First-principles data

Task: estimate the HSE06 result for Cd3Sn3Se4Te2 (C2/m, no. 12).
Answer: calculated band gap 0.00 eV

Q: What does LDA give for BiMoN3 (Cmcm, no. 63) (-3% biaxial strain parallel to (001)) (remark: doubtful: the gap is so narrow that the bands may be crossed or inverted)?
A: The calculated band gap is 0.11 eV.

Task: estimate the r2SCAN+U result for Rb2PtNp3O12 (R-3m, no. 166).
Answer: calculated band gap 1.48 eV

Task: estimate the HSE06 result for RbPN2 (Fd-3m, no. 227).
Answer: calculated band gap 4.40 eV